P-4m2 HgCdTe2(001) [zincblende (100)] on Pm-3m BaSnO3(100); r²SCAN+rVV10 with HSE06 band edges; VBO (HgCdTe2 relative to BaSnO3): 2.18 eV; CBO (HgCdTe2 relative to BaSnO3): 0.0234 eV
cubic ZrO2 (110)/trigonal GeO2 (10-10) heterojunction; r²SCAN+rVV10 with HSE06 band edges; VBO (ZrO2 relative to GeO2): 1.09 eV; CBO (ZrO2 relative to GeO2): 0.65 eV
AlSb (110)/tetragonal GeO2 (110) heterojunction; r²SCAN+rVV10 with HSE06 band edges; VBO (AlSb relative to GeO2): 3.28 eV; CBO (AlSb relative to GeO2): 1.08 eV
InGaP2 (100) [zincblende (110)]/RuAs2 (010) heterojunction; r²SCAN+rVV10 with HSE06 band edges; VBO (InGaP2 relative to RuAs2): 0.44 eV; CBO (InGaP2 relative to RuAs2): 1.23 eV
CdF2 (110)/Lu2O3 (110) heterojunction; r²SCAN+rVV10 with HSE06 band edges; VBO (CdF2 relative to Lu2O3): -2.49 eV; CBO (CdF2 relative to Lu2O3): -2.98 eV
PbF2 (110)/CuInSe2 (110) heterojunction; r²SCAN+rVV10 with HSE06 band edges; VBO (PbF2 relative to CuInSe2): -2.55 eV; CBO (PbF2 relative to CuInSe2): 2.14 eV
CdSiAs2 (110)/MgGeAs2 (110) heterojunction; HSE06 (remark: not checked against measurements); VBO (CdSiAs2 relative to MgGeAs2): 0.10 eV; CBO (CdSiAs2 relative to MgGeAs2): 0.04 eV
GdTaO4 (010)/Sr2NI (0001) heterojunction; r²SCAN+rVV10 with HSE06 band edges (remark: 4f levels left out); VBO (GdTaO4 relative to Sr2NI): -2.25 eV; CBO (GdTaO4 relative to Sr2NI): 0.556 eV